tetragonal F6K2LaNa in P4/mcc, no. 124 | SCAN (remark: doubtful: it includes the strain energy of another functional's geometry) | energy relative to the I4/m order 57.54 meV/atom